Computed values

## CdAl4Sb4S (R3m, #160)
r²SCAN with spin–orbit coupling results
remark: The undoped crystal's own electrons and holes change the coefficient by 10 μV/K or more up to 10¹⁸ per cm³ at 900 K, and the second set's often at heavier doping and lower temperature too. Those values hang on the gap, and on giving electrons and holes the same relaxation time. r2SCAN usually makes a gap too narrow. HSE06 gives these bands a gap of 1.14 eV
undoped Seebeck coefficient (a, 600 K): 34 μV/K
undoped Seebeck coefficient (c, 600 K): -810 μV/K
undoped Seebeck coefficient (c, 900 K): -562 μV/K

## YCrW2O8 (P2/c)
r²SCAN+U results
calculated band gap: 0.71 eV